DFT results

[revPBE+D3(BJ)] zincblende cadmium monosulfide (No. 216): unit cell volume = 201.3 Å³, number of formula units Z = 4